We ran r²SCAN+rVV10 shifted to the HSE06 gap on C₂H₂AgClN₂S₂ (P2₁2₁2₁) and found that its RI at 589 nm (along a) is 1.88, its real part of the refractive index for E ∥ b at 589 nm is 2.20 and its nc(589 nm) is 2.15.
We ran DFT-PBEsol on the (001) surface of LiCaAs (Pnma) (11.8 Å film) and found that its surface ionization potential is 2.66 eV.
We ran DFT-r2SCAN on a V(Gd)⁰ center in Gd₂RuO₆ (C2/c) (4e (0, 0.63, 0.25), Gd-rich environment) and found that its ΔEf is 11.29 eV.
We ran DFT-r2SCAN on Sc₃Ru₂PtGa₃ (P6̄2m) (remark: metallic, and in good metals electrons carry most of the heat) and found that its B/G is 3.68, its longitudinal wave speed cL is 4.78 km s⁻¹, its transverse elastic wave velocity vt is 2.13 km s⁻¹, its Debye-averaged speed of sound is 2.41 km s⁻¹, its Debye temperature is 279 K and its minimum lattice thermal conductivity is 0.76 W/m·K.
We ran DFT-r2SCAN on Mn5Ir (Amm2) and found that its per-atom electron population of the occupied Mn(3d) states is 5.6, its centroid of the occupied Mn 3d PDOS (EF = 0) is -3.27 eV, its per-atom electron population of the occupied Ir(5d) states is 8.2 and its centroid of the occupied Ir 5d PDOS (EF = 0) is -3.15 eV.
We ran r²SCAN+rVV10 on Ba₂La₄As₃O₂ (I4/mmm) and found that its barium 5d density of states at the Fermi energy per eV per barium atom is 0.27, its lanthanum 5d density of states at the Fermi energy per eV per lanthanum atom is 0.52, its lanthanum 4f density of states at the Fermi energy per eV per lanthanum atom is 0.060, its arsenic 4s density of states at the Fermi energy per eV per arsenic atom is 0.002, its arsenic 4p density of states at the Fermi energy per eV per arsenic atom is 0.033 and its oxygen 2p density of states at the Fermi energy per eV per oxygen atom is 0.016.
When Sr₃MgGeN₄ (Pnna) is calculated with DFT-r2SCAN, the centroid of the Sr-projected phonon DOS is 133 cm⁻¹, the centroid of the Mg-projected phonon DOS is 344 cm⁻¹, the centroid of the Ge-projected phonon DOS is 260 cm⁻¹ and the centroid of the N-projected phonon DOS is 431 cm⁻¹.
When LiLa3Rh8 (R3m) is calculated with PBEsol+DMFT at 600 K with a fixed double counting, paramagnetic, the PM-state E_gap (DMFT) is 0.0 eV, the DFT+DMFT mass enhancement factor is 1.19, the DMFT Sommerfeld coefficient Cel/T per formula unit is 26.1 mJ/(mol K²), the largest DMFT instantaneous on-site magnetic moment (z component) is 1.25 μ_B and the largest PM-state long-lived site magnetic moment along one axis calculated with DMFT is 0.11 μ_B.
We ran DFT-r2SCAN on CuInGeS4 (I-4) and found that its stiffness matrix element C11 is 62.8 GPa, its stiffness matrix element C12 is 25.9 GPa, its stiffness matrix element C13 is 38.9 GPa, its stiffness matrix element C33 is 64.4 GPa, its stiffness matrix element C44 is 34.9 GPa and its stiffness matrix element C66 is 26.3 GPa.
We ran DFT-r2SCAN on AgCuAl₂ (P6₃mc) and found that its density is 6.113 g/cc, its average nearest-neighbor distance is 2.519 Å, its lattice constant a is 4.246 Å, its unit-cell parameter c is 7.842 Å and its mean distance between the silver site and the 11 closest atoms is 2.733 Å.
We ran HSE06 + SOC on conduction electrons in AgCu₂PSe₄ (I4̄2m) and found that its maximum PF/τ at 300 K with a Seebeck coefficient of at least 100 μV/K in magnitude is 1.4 ×10¹⁰ W/(m K² s) and its maximum PF/τ at 600 K with a Seebeck coefficient of at least 100 μV/K in magnitude is 15 ×10¹⁰ W/(m K² s).
We ran DFT-HSE06 on MgY₃N (Pm3̄m) (remark: doubtful: it includes the strain energy of another functional's geometry) and found that its formation energy from the elements is -0.82 eV atom⁻¹.